{"formula": "Sb2O3", "sg": "P-3m1", "xc": "PW91", "unit cell volume (5 atoms) [Å³]": 74.11}
{"formula": "Y2NiSiO6", "sg": "P21", "xc": "HSE", "cell volume V [Å³]": 244.2, "number of atoms in the cell": 20}
{"formula": "InGaTe2", "sg": "I4/mcm", "xc": "LDA", "unit-cell volume [Å³]": 450.3, "number of formula units Z": 4, "volume per atom [Å³]": 28.14}
{"formula": "TaHfCo3Ga", "sg": "P-6m2", "xc": "AM05", "unit cell volume [Å³]": 157.3, "number of formula units Z": 2, "volume per atom [Å³]": 13.11}
{"formula": "MnNi7", "sg": "I4/mmm", "xc": "GGA-PBEsol", "unit cell volume [Å³]": 169.7, "number of atoms in the cell": 16}
{"formula": "In2BSb3", "sg": "Imm2", "xc": "GGA-PBE", "unit cell volume (12 atoms) [Å³]": 356.9}
{"formula": "Hf2Zr3N4", "sg": "P-3m1", "xc": "r²SCAN", "cell volume V (9 atoms) [Å³]": 119.0, "volume per atom [Å³]": 13.22}
{"formula": "B3N2P", "sg": "Imm2", "xc": "GGA-PBEsol", "cell volume [Å³]": 91.71, "number of atoms in the cell": 12, "volume per atom [Å³]": 7.643}
{"formula": "HgCd2Zn3Te6", "sg": "P3m1", "xc": "HISS+SOC", "unit cell volume (Z = 1) [Å³]": 378.1}
{"formula": "Cd5STe4", "sg": "I4/m", "xc": "GGA-PBEsol", "unit cell volume [Å³]": 508.5, "number of formula units Z": 2}
{"formula": "YScGaN3", "sg": "Imm2", "xc": "r²SCAN", "volume of the conventional unit cell (12 atoms) [Å³]": 143.9}
{"formula": "SrSc2O4", "sg": "Cmcm", "xc": "r²SCAN", "conventional cell volume (Z = 4) [Å³]": 352.0}
{"formula": "Lu6Te2S", "sg": "C2/m", "xc": "r²SCAN", "unit cell volume (18 atoms) [Å³]": 500.7, "volume per atom [Å³]": 27.82}
{"formula": "CrAgAl2", "sg": "P4/mmm", "xc": "r²SCAN", "cell volume (4 atoms) [Å³]": 60.32}
{"formula": "UNiSb2", "sg": "P4/nmm", "xc": "PET-OMat-S (machine-learned potential)", "remark": "not the ground state", "cell volume V [Å³]": 172.8, "number of atoms in the cell": 8}
{"formula": "Tl3BrF2", "sg": "P21/m", "xc": "HSEsol", "volume of the conventional unit cell [Å³]": 320.2, "number of formula units Z": 2}
{"formula": "Ba2Cu3F10", "sg": "C2/m", "xc": "r2SCAN+U", "unit cell volume (Z = 4) [Å³]": 806.4}
{"formula": "NiSiAs", "sg": "F-43m", "xc": "r²SCAN", "cell volume (12 atoms) [Å³]": 179.9}
{"formula": "CsRbTe2", "sg": "Pmc21", "xc": "r²SCAN", "cell volume (8 atoms) [Å³]": 347.5}
{"formula": "U2BeB", "sg": "Cm", "xc": "GGA-PBE", "cell volume [Å³]": 115.9, "number of atoms in the cell": 8}
{"formula": "YV2Ga2", "sg": "I4/mmm", "xc": "LDA", "cell volume (10 atoms) [Å³]": 165.2, "volume per atom [Å³]": 16.52}
{"formula": "NaCeNi2P2", "sg": "P-3m1", "xc": "r²SCAN", "cell volume [Å³]": 105.8, "number of formula units Z": 1}
{"formula": "NbMoPt4", "sg": "Pmmm", "xc": "HISS", "volume of the conventional unit cell [Å³]": 90.76, "number of atoms in the cell": 6}
{"formula": "CaCu2Si", "sg": "R-3m", "xc": "r²SCAN", "unit-cell volume (hexagonal axes, 12 atoms) [Å³]": 214.2, "volume per atom [Å³]": 17.85}